{"formula": "SnCuLa₃Se₇", "sg": "P6₃", "xc": "r2SCAN with spin–orbit coupling", "thermoelectric power of the undoped crystal at 900 K with density-of-states scattering [μV K⁻¹]": -332}
{"formula": "Cu4Au3Ga4", "sg": "P1", "xc": "r2SCAN", "DOS at EF with SOC [per eV per atom]": 0.28}
{"formula": "(110)-oriented InPd₂Pr₂ surface", "sg": "P4/mbm", "case": "terminated by half a plane of Pr over Pd", "xc": "r2SCAN", "work function [eV]": 3.37}
{"formula": "TiAl₃(001) grown on MgO(100)", "xc": "r2SCAN+rVV10", "shortest interatomic distance across the interface [Å]": 1.99, "interfacial dipole [eV]": 2.01}
{"formula": "Co₉Nb₂Hf", "sg": "R3̄m", "xc": "r2SCAN", "Hf 5d PDOS per atom integrated over occupied states": 3.1, "occupied Hf 5d band centre relative to EF [eV]": -2.86, "Nb 4d PDOS per atom integrated over occupied states": 4.4, "occupied Nb 4d band centre relative to EF [eV]": -2.44, "Co 3d PDOS per atom integrated over occupied states": 7.7, "occupied Co 3d band centre relative to EF [eV]": -2.81}
{"formula": "CdAg₄Ge₂S₇", "sg": "Cc", "case": "neutral vacancy on the Ag sublattice, 4a position, fractional coordinates 0.22, 0.31, 0.07, silver-rich environment", "xc": "r2SCAN", "unrelaxed formation energy E_f [eV]": 1.21}
{"formula": "MoTa₁₂O₃₃", "sg": "C2", "xc": "r2SCAN", "volume [Å^3/atom]": 13.8}
{"formula": "Ga₅As₃Se₃", "sg": "Pmm2", "case": "vacancy on the As sublattice, at (0, 0.17, 0.76), Wyckoff 2g, synthesis conditions most conducive to this defect", "xc": "r2SCAN+rVV10 with HSE06 band edges", "remark": "further charges may be stable", "formation energy with the Fermi level at midgap [eV]": 2.84}
{"formula": "amorphous indium tin gallium oxide (In₀.₄₁Sn₀.₄Ga₀.₁₉O₁.₇)", "xc": "r2SCAN+rVV10", "remark": "a learned potential made the glass; this method failed its lab check; its conductivities tend to be low", "Allen–Feldman κ at 100 K [W m⁻¹ K⁻¹]": 0.435, "Allen–Feldman κ at 150 K [W m⁻¹ K⁻¹]": 0.577, "Allen–Feldman κ at 200 K [W m⁻¹ K⁻¹]": 0.675, "Allen–Feldman κ at 250 K [W m⁻¹ K⁻¹]": 0.744, "Allen–Feldman κ at 400 K [W m⁻¹ K⁻¹]": 0.850, "Allen–Feldman κ at 500 K [W m⁻¹ K⁻¹]": 0.882}
{"formula": "CaHCl(001) grown on CuBSe₂(101)", "xc": "r2SCAN+rVV10", "work per unit area to separate the interface into two free surfaces [J/m^2]": 0.241, "shortest interatomic distance across the interface [Å]": 2.46, "interfacial dipole [eV]": -0.509}
{"formula": "In₄AuCa", "sg": "Pmma", "xc": "r2SCAN", "formation energy from the elements [eV per atom]": -0.36}
{"formula": "PbBi12O20", "sg": "I23", "case": "(110) surface", "xc": "r2SCAN", "surface formation energy [J/m^2]": 0.56}